arsenopyrite-type IrN2 (uniaxially strained by +1.5% along [100], zero transverse strain) was studied in DFT-HSE06, where its frequency of the lowest Γ-point optical mode (negative values denote imaginary frequencies) equals 180.4 cm-1.
Zn5S3Te2 in Imm2 was studied in PET-OMat-S (machine-learned potential), where its frequency of the lowest Γ-point optical mode (negative values denote imaginary frequencies) equals 46.64 cm-1, its average lattice thermal conductivity at 300 K equals 7.862 W m-1 K-1 and its κl,avg (300 K, no isotope scattering) equals 8.145 W m-1 K-1.